According to LDA, the (101) surface of TlNaO2 (space group I41/amd) (12.8 Å film) has a conduction band minimum below the vacuum level of 3.99 eV.
At the LDA level, the (11-20) surface of ZnSrSi (space group P63/mmc) (8.5 Å film) shows a conduction band minimum below the vacuum level of 3.33 eV.